DFT-r2SCAN gives PdAu₂Ga₆ (No. 71) a CIE 1976 lightness of 80, a CIE a* of 7, a CIELAB b* of -9 and a CIELAB chroma C* of 11.